DFT results

Task: estimate the r²SCAN result for orthorhombic NiMnY2Ge4 in Amm2.
Answer: volume 18.6 Å³ per atom

Q: What does r²SCAN give for orthorhombic PbSr2Li4Ge in Pmm2?
A: The volume is 25.0 Å³ per atom.

Q: What does SevenNet-l3i5 (machine-learned potential) give for orthorhombic Hf2O in Pnnm?
A: The volume is 15.4 Å³ per atom.

Q: What does r²SCAN give for orthorhombic HfCr3Cu2S8 in Pmna?
A: The volume is 17.8 Å³ per atom.

Task: estimate the r²SCAN result for monoclinic Sc4PtSe2S in P2/m.
Answer: volume 20.0 Å³ per atom

Q: What does r2SCAN+rVV10 give for rhombohedral CaRbCl3 in R-3c?
A: The volume is 29.7 Å³ per atom.

Task: estimate the r²SCAN result for orthorhombic Cu2Rh2La3Si4 in Immm.
Answer: volume 19.4 Å³ per atom

Task: estimate the rVV10 result for trigonal MoCr2Se4Te2 in P3m1 (remark: not the ground state; doubtful).
Answer: volume 22.4 Å³ per atom